First-principles data

| Compound | Space group | System | Theory | Remark | Result |
|---|---|---|---|---|---|
| stannic oxide | - | vacancy-mediated lanthanum diffusion on the tin sublattice, rutile, net charge -5 | RPA+ on r2SCAN's orbitals | The guest and the vacancy have formal charges of one sign, so they may repel, and be kept together only by the definition; this method missed its lab check | diffusion barrier along [0 0 1] 3.61 eV |
| RuRh6Pt | P4/mmm, #123 | - | r2SCAN meta-GGA | - | real permittivity ε′ at 633 nm -37; imaginary part of the dielectric constant at a wavelength of 633 nm 34 |
| GaAl2BAs4 | Amm2, #38 | - | r2SCAN meta-GGA | - | frequency of the lowest Γ-point optical mode (negative values denote imaginary frequencies) 65.27 cm^-1; lattice thermal conductivity at 300 K, averaged over x, y and z 29.75 W/(m·K); mean phonon thermal conductivity κ_ph at 300 K, excluding phonon-isotope scattering 30.23 W/(m·K) |
| ordered Mg0.5Zn0.5Se | P3m1, #156 | antisite selenium on the zinc sublattice | HSE06 hybrid DFT | - | double donor level (2+/+) above E_v 0.31 eV; double donor level (2+/+) below E_c 2.46 eV; donor level (+/0) above E_v 0.69 eV; donor level (+/0) below E_c 2.08 eV; transition level (0/2-) above E_v 2.02 eV; transition level (0/2-) below E_c 0.75 eV |
| (0001) ZnMoN2 surface | P63/mmc, #194 | - | r2SCAN meta-GGA | - | valence band maximum below the vacuum level 4.17 eV |
| In2AlGaTe4 | I-42m, #121 | - | HSE06 hybrid DFT | - | frequency of the lowest Γ-point optical mode (negative values denote imaginary frequencies) -26.13 cm^-1 |
| Ra2Fe2OSe2F2 | I4/mmm, #139 | - | r2SCAN shifted to the HSE06 gap | - | n(E ⊥ c) at 589 nm 2.23; refractive index along the c axis at 589 nm 2.08 |
| PtAuIn | Pmc21 | - | r2SCAN meta-GGA | - | 5p-projected electron count per In site in the occupied bands 2.0; occupied In 5p band centre relative to E_F -3.90 eV |
| Au4In3Sb3 | P3m1, #156 | - | r2SCAN meta-GGA | - | 450 nm reflectance 68 %; 550 nm reflectance 69 %; 633 nm reflectance 72 %; 650 nm reflectance 71 % |
| BaCaNi4Si2 | P-6m2, #187 | - | r2SCAN meta-GGA | - | shear modulus μ 33.7 GPa; modulus of elasticity 89.2 GPa; Poisson ratio 0.32; D_calc 5.34 g/cm³; bulk modulus of elasticity 81.4 GPa; universal anisotropy index A^U 3.3 |
| Ge3Pb2C3 | Fmm2, #42 | - | TASK | - | theoretical energy gap 0.00 eV |
| calcium nitride hydride | R-3m, #166 | - | HSE06 hybrid DFT | - | theoretical E_g (direct) 2.940 eV |
| zinc chromate | Cmcm, #63 | - | r2SCAN meta-GGA | - | frequency of the most intense IR-active phonon 807 cm^-1; absolute infrared intensity of the most intense band 1457 km/mol; summed IR intensity ΣI_IR 3993 km/mol; frequency of the highest polar LO mode 1025 cm^-1 |
| Li8Sr3Ca3CuP3N12 | P21, #4 | - | an estimate of Ce³⁺'s light (r2SCAN+U ΔSCF and a learned potential's force constants) | - | estimated Stokes shift for trivalent cerium 0.49 eV; estimated spectral width of each of the two luminescence bands of trivalent cerium at 300 K 289 meV |
| Ta2Mo2O11 | R-3m, #166 | - | r2SCAN+rVV10 | - | EFG V_zz (Ta) 4.09 ×10²¹ V/m²; quadrupole asymmetry parameter for tantalum 0.00; unsigned quadrupole coupling constant (QCC) of Ta 313 MHz; highest zero-field quadrupole resonance frequency of the Ta nuclei 67.1 MHz; EFG V_zz (Mo) -1.50 ×10²¹ V/m²; quadrupole asymmetry parameter for molybdenum 0.00 |
| InGaMgO4 | Imma, #74 | - | TASK | - | conduction-band effective mass 0.33 m₀ |
| LaTiPt2Zn | I-4m2, #119 | - | HSE06 hybrid DFT | without LO-TO splitting | ω_max(Γ) 224 cm^-1 |
| CsPtWO6 | Imma, #74 | - | HSE06 hybrid DFT | - | theoretical energy gap 0.08 eV |
| MoGe2 | Pnma | - | PBEsol+DMFT at 600 K with a fixed double counting | - | smaller of the magnetic-ion shares of the valence and conduction band edge states in DMFT, taken as 0 when no gap exists or a wide band sets it 0.00 % |
| La3AlS6 | Cmc21, #36 | holes | HSE06 + SOC | - | Seebeck coefficient at 600 K and a carrier concentration of 1e+18 cm⁻³ 651 μV K⁻¹; Seebeck coefficient at 600 K and a carrier concentration of 1e+19 cm⁻³ 453 μV K⁻¹; Seebeck coefficient at 600 K and a carrier concentration of 1e+20 cm⁻³ 257 μV K⁻¹; Seebeck coefficient at 600 K and a carrier concentration of 1e+21 cm⁻³ 81 μV K⁻¹ |
| Mo3Te2S4 | P3m1, #156 | - | r2SCAN+rVV10 | - | 450 nm reflectance 46 %; 550 nm reflectance 40 %; 633 nm reflectance 40 %; 650 nm reflectance 40 % |
| CuPd (110) on MgF2 (101) | - | - | r2SCAN+rVV10 | - | interfacial spacing d 2.26 Å |
| Mg5CoO6 | C2/m, #12 | calculated at 600 K | r2SCAN+U | - | phonon thermal conductivity in the a direction inside one 100 nm grain 8.2 W/(m·K); intragranular κ_lat along the b axis (grain size 100 nm) 7.2 W/(m·K); lattice thermal conductivity along the c axis within a single 100 nm grain 7.9 W/(m·K) |
| La2YO3 | P-3m1 | -1.2% biaxial strain in the (0001) plane | rSCAN | - | atomic volume 15.7 Å^3/atom |